compound & symmetry & case & method & result \\
\hline
LaIr2Ge & I41/amd & - & r2SCAN & worst-axis resistivity scaling figure of merit ρ$_{0}$ × λ 51.3 ×10⁻¹⁶ Ω m² \\
LaSrSbTe & R3m & - & r2SCAN and r2SCAN+rVV10 & static relative permittivity 17.5 \\
MoO$_{3}$ (molybdenum trioxide) & Pc & - & r2SCAN+rVV10 & c-axis electron effective mass 0.59 m_0; electron m* (∥ b) 1.1 m_0 \\
Al$_{7}$Ti$_{3}$ & P$\bar{1}$ & indium at the aluminum position (In$_\text{Al}$) (site 3 of 4), 1-in-21 replacement & r2SCAN & a-axis length 3.912 angstrom; b-axis lattice constant 5.666 angstrom; unit cell dimension c 7.527 angstrom; average distance from the dopant site to its 12 nearest neighbors 2.871 angstrom; change in cell volume per atom 1.431 % \\
In$_{6}$CdBr$_{8}$ & R$\bar{3}$ & - & r2SCAN+rVV10 & calculated E$_{g}$ (direct) 2.53 eV \\
AlGaAs (43.75% Al)–GaAsP (6.25% P) heterointerface on a (001) AlAs$_{0.75}$P$_{0.25}$ substrate & - & - & HSE06 + spin-orbit coupling & band offset CBM(GaAs$_{0.9375}$P$_{0.0625}$) − CBM(Al$_{0.4375}$Ga$_{0.5625}$As) -0.265 eV; band offset VBM(Al$_{0.4375}$Ga$_{0.5625}$As) − VBM(GaAs$_{0.9375}$P$_{0.0625}$) -0.220 eV; calculated band gap of Al$_{0.4375}$Ga$_{0.5625}$As 1.89 eV; calculated band gap of GaAs$_{0.9375}$P$_{0.0625}$ 1.41 eV \\
RuIrO4 & Cmmm & - & r2SCAN & bare intraband plasma frequency ħω_p 2.48 eV; smallest principal value of unscreened ħω_p 1.99 eV; lowest plasmon energy 8.67 eV; Q$_{LSP}$ (−ε′/ε″) at 633 nm 0.28; solar absorptance of an opaque sample 56 %; T$_{lum}$ (film thickness 10 nm) 71 % \\
TaNi2Pt & I-4m2 & - & r2SCAN & modulus of rigidity (G) 103 GPa; Young's modulus 272 GPa; ν 0.32; density ρ 15.4 g/cm^3; bulk modulus 259 GPa; universal elastic anisotropy (A$_{U}$) 0.79 \\
NbZr$_{3}$HfN$_{5}$ & R3m & neutral nitrogen monovacancy (V$_\text{N}$) (site 4 of 5), 30-atom cell, chemical potentials of the pure elements & MACE-MPA-0 (machine-learned potential) & formation energy 2.84 eV \\
Ba8SrIn4N & I4/m & - & r2SCAN & stiffness coefficient c$_{11}$ 27.2 GPa; stiffness coefficient c$_{12}$ 14.1 GPa; stiffness coefficient c$_{13}$ 12.9 GPa; stiffness coefficient c$_{33}$ 35.9 GPa; stiffness coefficient c$_{44}$ 13.9 GPa; stiffness coefficient c$_{66}$ 8.5 GPa \\
RbCuMnSe2S & P21/m & - & r2SCAN & cell volume per atom 23.5 Å³/atom \\
Ce$_{3}$CaSe$_{4}$ & Cmmm & - & HSE06 & DOS within ~0.4 eV of E$_{F}$ 0.357 states/eV per atom; spin polarization around the Fermi energy 2.33 %; maximum local spin moment 1.002 μ_B \\